{"compound": "Pb8Cd2SeS5Te4", "space_group": "Cm, no. 8", "method": "MACE-MPA-0 (machine-learned potential)", "volume of the unit cell [Å³]": 1184, "number of formula units Z": 2}
{"compound": "TiAgAl2", "space_group": "P4/mmm, no. 123", "method": "DFT-PBE", "volume of the conventional unit cell [Å³]": 65.11, "number of formula units Z": 1}
{"compound": "hexagonal iron monogermanide", "method": "PET-OMat-S (machine-learned potential)", "unit cell volume [Å³]": 86.43, "number of formula units Z": 3, "volume per atom [Å³]": 14.41}
{"compound": "BaCa2MgSi2O8", "space_group": "P-3", "method": "DFT-HSE06", "unit cell volume [Å³]": 173.9, "number of atoms in the cell": 14, "volume per atom [Å³]": 12.42}
{"compound": "Hf2PdNi3Al2", "space_group": "P3m1", "method": "DFT-PBEsol", "unit cell volume (Z = 1) [Å³]": 117.6}
{"compound": "AgCuF3", "space_group": "Imma, no. 74", "method": "DFT-r2SCAN", "cell volume V [Å³]": 242.6, "number of atoms in the cell": 20, "volume per atom [Å³]": 12.13}
{"compound": "Zr5TiCr4Ga6", "space_group": "Amm2, no. 38", "method": "DFT-PBE", "unit cell volume (32 atoms) [Å³]": 545.0, "volume per atom [Å³]": 17.03}
{"compound": "Ti4Hg2C2N", "space_group": "P-3m1, no. 164", "method": "DFT-r2SCAN", "unit cell volume [Å³]": 119.0, "number of formula units Z": 1}
{"compound": "In2S2Te", "space_group": "R3m, no. 160", "method": "optB88-vdW", "volume of the unit cell (hexagonal axes, 15 atoms) [Å³]": 393.6, "volume per atom [Å³]": 26.24}
{"compound": "AgCuO2", "space_group": "P2/m", "method": "DFT-r2SCAN", "volume of the unit cell [Å³]": 96.96, "number of atoms in the cell": 8, "volume per atom [Å³]": 12.12}
{"compound": "ThOTe", "space_group": "P4/nmm", "method": "vdW-DF2", "remark": "it relaxed far from the starting structure", "unit cell volume [Å³]": 159.7, "number of atoms in the cell": 6}
{"compound": "AuCuGe2", "space_group": "P-3m1, no. 164", "method": "DFT-PBEsol", "unit-cell volume (Z = 1) [Å³]": 67.94}
{"compound": "chalcopyrite zinc silicon diphosphide", "space_group": "I-42d, no. 122", "method": "DFT-r2SCAN", "unit cell volume [Å³]": 301.8, "number of formula units Z": 4}
{"compound": "ordered In0.5Al0.5N", "space_group": "R-3m, no. 166", "method": "SCAN", "cell volume V (hexagonal axes) [Å³]": 124.6, "number of atoms in the cell": 12}
{"compound": "TiNbSi4", "space_group": "F222, no. 22", "method": "DFT-r2SCAN", "unit cell volume [Å³]": 342.9, "number of atoms in the cell": 24, "volume per atom [Å³]": 14.29}
{"compound": "SrRuNi", "space_group": "Imma, no. 74", "method": "DFT-PBEsol", "cell volume V [Å³]": 208.8, "number of atoms in the cell": 12}